Mg-Ti-Cu compound MgTiCu2 in Fm-3m
functional: r²SCAN
αV/3 (300 K): 13.25 ×10⁻⁶ K⁻¹
Grüneisen parameter at 300 K: 1.670
molar heat capacity at constant pressure and 300 K: 95.72 J/(mol K)
absolute entropy at 298.15 K: 126.28 J/(mol K)

Zr-Pd-Al compound ZrPd3Al2 in P4/mmm
functional: r²SCAN
energy above the convex hull: 48 meV atom⁻¹
cohesive energy: 5.03 eV per atom
D(EF): 0.50 per eV per atom
unrenormalised electronic heat capacity coefficient: 7.08 mJ/(mol K²)
volumetric mass density: 8.32 g/cm3

Ho-Mn-Sn compound HoMn6Sn6 in P6/mmm
functional: r²SCAN
energy above the convex hull: 2 meV atom⁻¹
D(EF): 0.52 per eV per atom
unrenormalised electronic heat capacity coefficient: 16.0 mJ/(mol K²)
volumetric mass density: 8.02 g/cm3
total magnetic moment without the 4f contribution: 0.00 μB per formula unit
formation energy with SOC: -0.185 eV per atom

CNSc4Sn2 in P-3m1
functional: r²SCAN
energy above the convex hull: 19 meV atom⁻¹
cohesive energy: 5.48 eV per atom
D(EF): 0.40 per eV per atom
unrenormalised electronic heat capacity coefficient: 7.52 mJ/(mol K²)
volumetric mass density: 5.24 g/cm3
formation energy with SOC: -1.097 eV per atom

rubidium plutonium fluoride (RbPu2F8) in C2/m
functional: r2SCAN+U
energy above the convex hull: 0.0 meV atom⁻¹
D(EF): 0.75 per eV per atom
unrenormalised electronic heat capacity coefficient: 19.6 mJ/(mol K²)
volumetric mass density: 6.99 g/cm3
density of states at the Fermi energy including spin-orbit interaction: 0.76 per eV per atom

amorphous B–C–N (66 at.% B, 8 at.% C and 26 at.% N, density 3.087 g/cm³)
functional: r2SCAN+rVV10
remark: a learned potential made the glass; the glass is under strong stress
vibrational entropy at 300 K: 0.637 k_B per atom
energy of zero-point motion: 143 meV atom⁻¹

Ca-Pd-Sn compound CaPdSn in P-62m
functional: r²SCAN
energy above the convex hull: 38 meV atom⁻¹
cohesive energy: 3.95 eV per atom
D(EF): 0.43 per eV per atom
unrenormalised electronic heat capacity coefficient: 3.03 mJ/(mol K²)
volumetric mass density: 6.57 g/cm3
formation energy with SOC: -0.802 eV per atom

titanium oxide (Ti2O3) in Ia-3, lattice fixed to that of Mn2O3
functional: PBEsol+DMFT
electronic heat capacity coefficient: 40.085 mJ/(mol K²)

IrMoO5 in Amm2
functional: PBEsol+DMFT
electronic heat capacity coefficient: 4.550 mJ/(mol K²)

scandium telluride (Sc2Te3) in C2/c
functional: r²SCAN
lowest optical-branch frequency at the BZ center (negative for an imaginary mode): 45.77 cm^-1
αV/3 (300 K): 12.83 ×10⁻⁶ K⁻¹
Grüneisen parameter at 300 K: 1.198
molar heat capacity at constant pressure and 300 K: 121.85 J/(mol K)
absolute entropy at 298.15 K: 201.90 J/(mol K)

CaPtGe in P21/c
functional: r²SCAN
energy above the convex hull: 7 meV atom⁻¹
cohesive energy: 4.85 eV per atom
D(EF): 0.20 per eV per atom
unrenormalised electronic heat capacity coefficient: 1.44 mJ/(mol K²)
volumetric mass density: 8.20 g/cm3
formation energy with SOC: -0.950 eV per atom

Mn-Rh compound Mn3Rh in Pm-3m, biaxially strained by +2.25% in the (001) plane
functional: PBEsol+DMFT
electronic heat capacity coefficient: 59.16 mJ/(mol K²)

CrB-type BNb
functional: PBEsol+DMFT
electronic heat capacity coefficient: 1.304 mJ/(mol K²)
experimental value: Sommerfeld coefficient = 1.39 mJ/(mol K²) (traces of Nb3B2)

As2NZr6 in C2/m
functional: r²SCAN
energy above the convex hull: 26 meV atom⁻¹
cohesive energy: 6.12 eV per atom
D(EF): 0.56 per eV per atom
unrenormalised electronic heat capacity coefficient: 11.97 mJ/(mol K²)
volumetric mass density: 7.05 g/cm3

iron titanium oxide (Fe6Ti4O15) in P-1
functional: harmonic phonons (r2SCAN+U, with PBEsol+U's Born charges)
vibrational entropy at 298 K (r2SCAN+U): 440 J/(mol K)

La-Mg-Ag compound La2Mg6Ag3 in P-62m
functional: r²SCAN
energy above the convex hull: 100 meV atom⁻¹
cohesive energy: 2.55 eV per atom
D(EF): 0.84 per eV per atom
unrenormalised electronic heat capacity coefficient: 21.8 mJ/(mol K²)
volumetric mass density: 4.51 g/cm3

Cr-Rh-Pt compound CrRh4Pt4 in I4/mmm
functional: r²SCAN
energy above the convex hull: 4 meV atom⁻¹
cohesive energy: 5.49 eV per atom
D(EF): 1.06 per eV per atom
unrenormalised electronic heat capacity coefficient: 22.59 mJ/(mol K²)
volumetric mass density: 16.03 g/cm3
formation energy with SOC: -0.152 eV per atom

amorphous ZnSiWInOx (Zn:Si:W:In = 44:30:20:6)
functional: r2SCAN+rVV10
remark: a learned potential made the glass
vibrational entropy at 300 K: 2.42 k_B per atom
energy of zero-point motion: 78.4 meV atom⁻¹

niobium cobalt silicide (NbCo3Si4) in R3
functional: PBEsol+DMFT
electronic heat capacity coefficient: 18.728 mJ/(mol K²)

W-Cr-Pt compound WCr2Pt8 in Immm
functional: r²SCAN
energy above the convex hull: 74 meV atom⁻¹
cohesive energy: 5.77 eV per atom
D(EF): 0.54 per eV per atom
unrenormalised electronic heat capacity coefficient: 13.9 mJ/(mol K²)
volumetric mass density: 17.77 g/cm3
formation energy with SOC: -0.254 eV per atom

Nb2Co2InSb in I-42d
functional: r²SCAN
molar heat capacity at constant volume at 50 K: 28.8 J/(mol K)
molar heat capacity at constant volume at 100 K: 82.8 J/(mol K)
molar heat capacity at constant volume at 200 K: 126.0 J/(mol K)
molar heat capacity at constant volume at 298 K: 138.6 J/(mol K)
molar heat capacity at constant volume at 600 K: 147.0 J/(mol K)
molar heat capacity at constant volume at 1000 K: 148.8 J/(mol K)

YbBCO (Ba2Cu3O7Yb)
functional: r²SCAN
energy above the convex hull: 9 meV atom⁻¹
cohesive energy: 4.87 eV per atom
D(EF): 0.20 per eV per atom
unrenormalised electronic heat capacity coefficient: 6.1 mJ/(mol K²)
volumetric mass density: 7.32 g/cm3

B2BaO6Si in R-3
functional: r²SCAN
molar heat capacity at constant volume at 50 K: 22 J/(mol K)
molar heat capacity at constant volume at 100 K: 53 J/(mol K)
molar heat capacity at constant volume at 200 K: 109 J/(mol K)
molar heat capacity at constant volume at 298 K: 148 J/(mol K)
molar heat capacity at constant volume at 600 K: 207 J/(mol K)
molar heat capacity at constant volume at 1000 K: 231 J/(mol K)

B2Ca3O6 in R-3c
functional: r²SCAN
molar heat capacity at constant volume at 50 K: 23 J/(mol K)
molar heat capacity at constant volume at 100 K: 76 J/(mol K)
molar heat capacity at constant volume at 200 K: 147 J/(mol K)
molar heat capacity at constant volume at 298 K: 185 J/(mol K)
molar heat capacity at constant volume at 600 K: 238 J/(mol K)
molar heat capacity at constant volume at 1000 K: 258 J/(mol K)
experimental value: heat capacity = 185 J/(mol K) (300 K)

Nb-Ga compound Nb2Ga5 in P4/mbm
functional: r²SCAN
energy above the convex hull: 51 meV atom⁻¹
cohesive energy: 4.18 eV per atom
D(EF): 0.36 per eV per atom
unrenormalised electronic heat capacity coefficient: 6.02 mJ/(mol K²)
volumetric mass density: 7.45 g/cm3

lanthanum iron zinc carbide (La2FeZnC) in P4/mmm
functional: r²SCAN
energy above the convex hull: 41 meV atom⁻¹
cohesive energy: 4.53 eV per atom
D(EF): 0.68 per eV per atom
unrenormalised electronic heat capacity coefficient: 8.05 mJ/(mol K²)
volumetric mass density: 6.32 g/cm3

Ca-Cu-Al compound CaCu2Al in P6_3/mmc, element: Al
functional: r2SCAN, harmonic, at constant volume
lattice specific heat at 298 K in the harmonic approximation (r2SCAN): 93.2 J/(mol K)

Gd-Au compound GdAu in Pm-3m
functional: r²SCAN
energy above the convex hull: 38 meV atom⁻¹
cohesive energy: 4.57 eV per atom
D(EF): 0.53 per eV per atom
unrenormalised electronic heat capacity coefficient: 2.50 mJ/(mol K²)
volumetric mass density: 12.4 g/cm3
formation energy with SOC: -0.865 eV per atom

FeGaGe in Fddd, (010) surface, 6.4 Å film
functional: PBEsol+DMFT
electronic heat capacity coefficient: 44.28 mJ/(mol K²)

FePd6Cu5 in Cmmm
functional: r²SCAN
energy above the convex hull: 0.0 meV atom⁻¹
cohesive energy: 4.22 eV per atom
D(EF): 0.30 per eV per atom
unrenormalised electronic heat capacity coefficient: 8.5 mJ/(mol K²)
volumetric mass density: 10.52 g/cm3

actinium chloride (AcCl3) in P6_3/m
functional: r2SCAN+rVV10
vibrational entropy at 50 K: 18.0 J/(mol K)
vibrational entropy at 100 K: 52.8 J/(mol K)
vibrational entropy at 200 K: 108.8 J/(mol K)
vibrational entropy at 298 K: 146.0 J/(mol K)
vibrational entropy at 600 K: 214.0 J/(mol K)
vibrational entropy at 1000 K: 264.4 J/(mol K)

Co2Ge in P4/nmm, (001) surface, 5.8 Å film
functional: PBEsol+DMFT
electronic heat capacity coefficient: 29.673 mJ/(mol K²)